With r2SCAN meta-GGA, we obtain for Cr2 Na1 O8 Pm1 in I$\bar{4}$m2 (remark: 4f levels left out) a hull distance of 0.0 meV per atom and a crystal density of 4.00 g/cm³. With r2SCAN meta-GGA, we obtain for Cu$_3$(AsO$_4$)$_2$ (cupric arsenate) in P$\bar{1}$ a hull distance of 0.0 meV per atom, a cohesive energy of 4.17 eV/atom and a crystal density of 5.04 g/cm³. Experiment gives Cu3(AsO4)2 (lammerite, P21/c) a density of 5.263 g/cm³ (X-ray density from cell).